Simulation summary

| Compound | Space group | Functional | Result |
|---|---|---|---|
| Hf2Zr2Pt3Au | Pmm2 | r²SCAN | unit-cell volume 152.5 Å³; number of formula units Z 1 |
| Mn7 O8 | Fm-3m, No. 225 | r²SCAN+rVV10 | cell volume V (Z = 4) 660.0 Å³; volume per atom 11.00 Å³ |